## rhombohedral AgCuCl6 [R-3, No. 148]
PBEsol results
min. optical phonon freq. at Γ (imag. as negative): 57.37 cm^-1

## CsRbCd2P2 [P4mm], +1.6% biaxial strain in the (001) plane
PBEsol0+SOC results
min. optical phonon freq. at Γ (imag. as negative): 63.13 cm^-1

## In3GaPSb3 [R3m], at 0.5 GPa
PET-OMat-S (machine-learned potential) results
min. optical phonon freq. at Γ (imag. as negative): 23.90 cm^-1

## monoclinic PbZn5S4Te2 [Cm, No. 8]
HSE06 results
min. optical phonon freq. at Γ (imag. as negative): 28.96 cm^-1

## tetragonal Zr6VCrMn8 [I4/mmm, No. 139]
PBEsol results
remark: doubtful
min. optical phonon freq. at Γ (imag. as negative): 51.21 cm^-1

## Mg2Y2LuIn [P-3m1], -1.5% biaxial strain in the (0001) plane
r2SCAN results
min. optical phonon freq. at Γ (imag. as negative): 78.64 cm^-1

## HfZrAuZn [P4mm]
PET-OMat-S (machine-learned potential) results
min. optical phonon freq. at Γ (imag. as negative): 78.27 cm^-1

## L10 VPt, +1.5% biaxial strain in the (100) plane
LDA results
min. optical phonon freq. at Γ (imag. as negative): 163.0 cm^-1

## D03 Fe3Al, +3.6% biaxial strain in the (111) plane
r2SCAN results
min. optical phonon freq. at Γ (imag. as negative): 174.7 cm^-1

## ScZrN2 [P4/mmm]
r2SCAN results
min. optical phonon freq. at Γ (imag. as negative): 245.7 cm^-1

## MgAu2Sn [Fm-3m]
vdW-DF-cx results
min. optical phonon freq. at Γ (imag. as negative): 67.20 cm^-1

## orthorhombic Pb3CdTe4 [Pmmm, No. 47]
BEEF-vdW results
min. optical phonon freq. at Γ (imag. as negative): -47.71 cm^-1